Calculated properties

cubic perovskite CsCaF3 (Pm-3m), La on Ca's site; r2SCAN with HSE06 band edges (remark: further charges may be stable); N_unpaired (q = +1): 0.00; N_unpaired (q = 0): 1
BiSnSbO₆ (P312), F on the O site; r2SCAN with HSE06 band edges; N_unpaired (q = +1): 0.00; N_unpaired (q = 0): 1; N_unpaired (q = -1): 0.00
ordered Ga₀.₅Al₀.₅P (R3m), O on the P site, site 3a at 0 0 0.12; r2SCAN with HSE06 band edges; N_unpaired (q = +1): 0.00; N_unpaired (q = 0): 1; N_unpaired (q = -1): 0.00
K₂LiAlH₆ (R-3m), H interstitial; r2SCAN with HSE06 band edges; N_unpaired (q = +1): 0.00; N_unpaired (q = 0): 1; N_unpaired (q = -1): 0.00
Mg3MoN4 (Pmn21), Mo vacancy; r2SCAN with HSE06 band edges (remark: further charges may be stable); N_unpaired (q = +3): 1; N_unpaired (q = +2): 0.00; N_unpaired (q = +1): 1; N_unpaired (q = 0): 0.00; N_unpaired (q = -1): 1; N_unpaired (q = -2): 0.00
strontium metasilicate (Pm-3m), Si vacancy; r2SCAN with HSE06 band edges; N_unpaired (q = +1): 1; N_unpaired (q = -1): 3; N_unpaired (q = -2): 2; N_unpaired (q = -3): 1; N_unpaired (q = -4): 0.00